{"compound": "Nd2CuO4 (neodymium cuprate)", "space_group": "I4/mmm, no. 139", "method": "CHGNet 0.3.0 (machine-learned potential)", "cell volume [Å³]": 194.7, "number of formula units Z": 2, "volume per atom [Å³]": 13.90}
{"compound": "wolframite-type nickel molybdate", "method": "r2SCAN+U", "cell volume [Å³]": 127.6, "number of formula units Z": 2}